Q: What does r²SCAN give for the Ir-Ga compound Ir2Ga9 (P21/c, no. 14)?
A: The 11 component of the elastic stiffness tensor in Voigt notation is 215 GPa, the 12 component of the elastic stiffness tensor in Voigt notation is 74.5 GPa, the 13 component of the elastic stiffness tensor in Voigt notation is 36.9 GPa, the 22 component of the elastic stiffness tensor in Voigt notation is 203 GPa, the 23 component of the elastic stiffness tensor in Voigt notation is 86.6 GPa and the 33 component of the elastic stiffness tensor in Voigt notation is 189 GPa.

Q: What does r²SCAN give for the scandium oxide Sc5O7 (C2/m, no. 12)?
A: The 11 component of the elastic stiffness tensor in Voigt notation is 361 GPa, the 12 component of the elastic stiffness tensor in Voigt notation is 102 GPa, the 13 component of the elastic stiffness tensor in Voigt notation is 136 GPa, the 22 component of the elastic stiffness tensor in Voigt notation is 390 GPa, the 23 component of the elastic stiffness tensor in Voigt notation is 95.8 GPa and the 33 component of the elastic stiffness tensor in Voigt notation is 319 GPa.